Simulation summary

crystal, space group, theory, remark, result
AuPt3, R-3m, r²SCAN, -, unit-cell volume (hexagonal axes) 189.5 Å³; number of formula units Z 3
HfLi4Zn, F-43m, GGA-PBEsol, -, unit-cell volume (24 atoms) 372.0 Å³
UON, Pnma, r²SCAN, -, unit-cell volume (Z = 4) 153.5 Å³
TbNiZn11, C2/m, r²SCAN, -, unit-cell volume 383.0 Å³; number of formula units Z 2
Ba2AuSb, Amm2, PET-OMat-S (machine-learned potential), -, unit-cell volume (Z = 2) 304.1 Å³
Cd4K2RbCsAs4, C2/m, MACE-MPA-0 (machine-learned potential), -, unit-cell volume (24 atoms) 791.8 Å³
RhLiRb2Br6, P-3m1, GGA-PBEsol, -, unit-cell volume 292.9 Å³; number of formula units Z 1
MgLaSb, P4/nmm, r²SCAN, -, unit-cell volume 170.3 Å³; number of atoms in the cell 6
Ba2GaAl, R3m, optB88-vdW, -, unit-cell volume (hexagonal axes) 479.3 Å³; number of formula units Z 3
alpha-tin, -, r²SCAN, -, unit-cell volume (8 atoms) 282.9 Å³
BaPdRhGe2, I-4m2, optB86b-vdW, doubtful: it relaxed to a cell whose proportions differ from the given one's by over 8%, unit-cell volume (Z = 2) 213.7 Å³
Sn3PbTeSe3, Amm2, r²SCAN, -, unit-cell volume 474.7 Å³; number of atoms in the cell 16